{"formula": "GdLaPt4", "sg": "F-43m", "xc": "DFT (r2SCAN)", "remark": "another spin order may be lower", "magnetic moment [μB/formula unit]": 7.07}
{"formula": "AlMgSbTe", "sg": "No. 29", "xc": "r²SCAN+rVV10", "net moment [μB/formula unit]": 0.00}
{"formula": "GaMn4Li2Ge", "sg": "No. 123", "xc": "DFT (r2SCAN)", "total spin moment per formula unit [μB]": 0.00}
{"formula": "manganese sulfide (MnS)", "sg": "No. 166", "xc": "DFT-PBE", "total spin moment per formula unit [μB]": 0.00}
{"formula": "Ru4WSc2Lu", "sg": "No. 227", "xc": "DFT (r2SCAN)", "magnetic moment per formula unit [μB]": 0.00}
{"formula": "MgSi", "sg": "No. 11", "xc": "DFT (r2SCAN)", "net magnetic moment [μB per formula unit]": 0.00}
{"formula": "La4Si3O12", "sg": "No. 220", "xc": "DFT (r2SCAN)", "magnetic moment per formula unit [μB]": 0.00}
{"formula": "Ga2GeI2", "sg": "No. 119", "xc": "r²SCAN+rVV10", "magnetic moment [μB per formula unit]": 0.00}
{"formula": "V2CdMnO7", "sg": "No. 5", "xc": "r²SCAN+rVV10", "remark": "other calculations of this phase find no net moment", "total magnetic moment per formula unit [μB]": 5.00}
{"formula": "Ga2CuRh4Mn", "sg": "No. 123", "xc": "SCAN", "remark": "other calculations of this phase find no net moment", "total magnetic moment per formula unit [μB]": 4.20}
{"formula": "RhNiKCl6", "sg": "No. 163", "xc": "PBEsol+SOC", "remark": "another spin order may be lower", "net magnetic moment [μB per formula unit]": 2.00}
{"formula": "Y3Te4", "sg": "R-3m", "xc": "DFT-PBE", "magnetic moment [μB per formula unit]": 0.00}
{"formula": "Cu2Pd3La3", "sg": "No. 63", "xc": "DFT (r2SCAN)", "total magnetic moment [μB/formula unit]": 0.00}
{"formula": "Ni4Al", "sg": "Imma", "xc": "hybrid DFT (HSE06)", "total spin moment [μB per formula unit]": 2.13}
{"formula": "Sn4Ti3Zr2", "sg": "No. 193", "xc": "DFT-PBE", "total magnetic moment per formula unit [μB]": 0.00}
{"formula": "Ti4MnFe", "sg": "P4/mmm", "xc": "DFT (r2SCAN)", "net magnetic moment [μB per formula unit]": 2.23}
{"formula": "Sr7V2O14P4", "sg": "No. 164", "xc": "r²SCAN+U", "net magnetic moment [μB per formula unit]": 0.00}
{"formula": "Nb2SnO7", "sg": "No. 62", "xc": "r²SCAN+rVV10", "magnetic moment [μB per formula unit]": 0.00}
{"formula": "Mn2InAl", "sg": "P4/mmm", "xc": "hybrid DFT (HSE06)", "remark": "another spin order may be lower", "magnetic moment [μB per formula unit]": 8.16}
{"formula": "Ni6(P3O10)(P2O7)2", "sg": "P21/m", "xc": "r²SCAN+U", "remark": "the magnetic order is undecided", "total magnetic moment per formula unit [μB]": 11.95}
{"formula": "Rb3SbS2F4", "sg": "No. 156", "xc": "r²SCAN+rVV10", "net magnetic moment [μB per formula unit]": 0.00}
{"formula": "Ni3Fe6Si2Ge", "sg": "No. 44", "xc": "DFT (r2SCAN)", "remark": "another spin order may be lower", "magnetic moment [μB per formula unit]": 16.34}
{"formula": "TlSbO4", "sg": "P21/c", "xc": "DFT (r2SCAN)", "total magnetic moment [μB/formula unit]": 0.00}
{"formula": "molybdenum oxytrifluoride (MoOF3)", "sg": "No. 136", "xc": "r²SCAN+rVV10", "remark": "the magnetic order is undecided", "magnetic moment [μB per formula unit]": 1.0}
{"formula": "sodium tetrachloromercurate (Na2HgCl4)", "sg": "No. 65", "xc": "r²SCAN+rVV10", "net magnetic moment [μB per formula unit]": 0.00}
{"formula": "Be2PdNi", "sg": "No. 123", "xc": "DFT (r2SCAN)", "total spin moment [μB per formula unit]": 0.00}
{"formula": "HgCoC4N4Se3S", "sg": "No. 1", "xc": "r²SCANh", "remark": "another spin order may be lower", "net magnetic moment [μB/formula unit]": 3.00}
{"formula": "AlAu3Mn2", "sg": "No. 99", "xc": "MS-PBEl", "remark": "another spin order may be lower", "magnetic moment [μB/formula unit]": 8.65}
{"formula": "Ti5NiBPb2", "sg": "No. 38", "xc": "MS2", "remark": "another spin order may be lower", "magnetic moment [μB per formula unit]": 2.81}
{"formula": "rubidium ditungstate (Rb2W2O7)", "sg": "No. 14", "xc": "DFT (r2SCAN)", "total spin moment [μB/formula unit]": 0.00}
{"formula": "PbPd2Rb", "sg": "No. 166", "xc": "DFT (r2SCAN)", "net magnetic moment [μB/formula unit]": 0.00}
{"formula": "Zn9Pd2Ca", "sg": "No. 141", "xc": "DFT (r2SCAN)", "total magnetic moment per formula unit [μB]": 0.00}